Formula & Theory & Remark & Result \\
\hline
MoP$_2$(010)/LaAsTe(001) & r2SCAN+rVV10 with HSE06 band edges & this method failed a lab check: a barrier's change between two metals on one substrate & electron barrier 0.27 eV \\
VAu2 on GaN(000-1) & r2SCAN with HSE06 band edges & this method failed its lab check & electron barrier 1.48 eV; hole barrier 1.67 eV \\
Rh(001) deposited on corundum-structured Ga$_2$O$_3$(11$\bar{2}$0) & r2SCAN+rVV10 with HSE06 band edges & - & electron barrier 1.15 eV \\
ScRh$_3$ in contact with Si(110) & r2SCAN with HSE06 band edges & this method failed its lab check & electron barrier 0.61 eV; hole barrier 0.51 eV \\
LuRh$_2$(110)/In$_2$O$_3$(110) & r2SCAN+rVV10 with HSE06 band edges & this method failed a lab check: a barrier's change between two metals on one substrate & electron barrier -0.34 eV; hole barrier 2.94 eV \\
LaGa$_2$(10$\bar{1}$2)/NdSe$_2$(100) & r2SCAN+rVV10 with HSE06 band edges & this method failed a lab check: a barrier's change between two metals on one substrate; 4f levels left out & electron barrier -0.08 eV; hole barrier 0.52 eV \\
PtSe$_2$(0001)/AgInO$_2$(01$\bar{1}$2) & r2SCAN+rVV10 with HSE06 band edges & this method failed a lab check: a barrier's change between two metals on one substrate & electron barrier 0.448 eV; hole barrier 1.17 eV \\
TiTe$_2$/ML MoSe$_2$ contact & r2SCAN+rVV10 with HSE06 band edges & this method failed a lab check: a barrier's change between two contacts, against spectra & electron barrier 1.14 eV; hole barrier 0.663 eV \\
Pm-3m NiAl(110) on P4/nmm PrSF(001) & r2SCAN+rVV10 with HSE06 band edges & this method failed a lab check: a barrier's change between two metals on one substrate; 4f levels left out & electron barrier -0.16 eV; hole barrier 2.24 eV \\
Zr$_3$AlN(001)/BaZrO$_3$(110) & r2SCAN+rVV10 with HSE06 band edges & this method failed a lab check: a barrier's change between two metals on one substrate & electron barrier 0.54 eV; hole barrier 4.14 eV \\
Au(001) deposited on MgO(110) & r2SCAN+rVV10 with HSE06 band edges & - & electron barrier 3.83 eV \\
Au(100)/ML GaSe contact & r2SCAN+rVV10 with HSE06 band edges & this method failed a lab check: a barrier's change between two contacts, against spectra & electron barrier 0.979 eV; hole barrier 2.01 eV \\
Ti$_2$AlC(0001)/CuBr(110) & r2SCAN+rVV10 with HSE06 band edges & this method failed a lab check: a barrier's change between two metals on one substrate & electron barrier 0.57 eV; hole barrier 1.62 eV \\
Pt(111) deposited on TiO2-terminated SrTiO$_3$(001) & r2SCAN+rVV10 with HSE06 band edges & - & electron barrier 0.884 eV \\
Pm-3m PrMg(110) on C2/m Zn2V2O7(021) & r2SCAN+rVV10 with HSE06 band edges & this method failed a lab check: a barrier's change between two metals on one substrate; 4f levels left out & electron barrier 0.311 eV; hole barrier 3.14 eV \\
P21/c Pt5Se4(001) on I4/mmm Ca4As2O(001) & r2SCAN+rVV10 with HSE06 band edges & this method failed a lab check: a barrier's change between two metals on one substrate & electron barrier 1.29 eV; hole barrier 0.565 eV \\
WC(10$\bar{1}$0)/LaVO$_4$(011) & r2SCAN+rVV10 with HSE06 band edges & this method failed a lab check: a barrier's change between two metals on one substrate & electron barrier 1.51 eV; hole barrier 3.60 eV \\
VZn$_3$ in contact with AlGaN$_2$(000$\bar{1}$) & r2SCAN with HSE06 band edges & this method failed its lab check & electron barrier 2.59 eV \\
Ti(10$\bar{1}$0)/CaB$_2$O$_4$(001), lattice match 2 & r2SCAN+rVV10 with HSE06 band edges & this method failed a lab check: a barrier's change between two metals on one substrate & electron barrier 2.50 eV; hole barrier 4.72 eV \\
RhO$_2$ in contact with InAlP$_2$(001) & r2SCAN with HSE06 band edges & this method failed its lab check & electron barrier 1.81 eV; hole barrier 0.43 eV \\
amorphous Y0.7Sc0.3O1.09N0.27 on Ge & r2SCAN with hybrid band edges & a learned potential made the glass; this method failed its lab check & electron barrier 1.986 eV; hole barrier 1.583 eV \\
NiB in contact with AlGaN$_2$(0001) & r2SCAN with HSE06 band edges & this method failed its lab check & electron barrier 2.29 eV; hole barrier 1.90 eV \\
Zn(0001) deposited on CaCO$_3$(10$\bar{1}$4) & r2SCAN+rVV10 with HSE06 band edges & - & electron barrier 3.44 eV \\
Mo(110) deposited on ZnAl$_2$O$_4$(001) & r2SCAN+rVV10 with HSE06 band edges & - & electron barrier 2.21 eV \\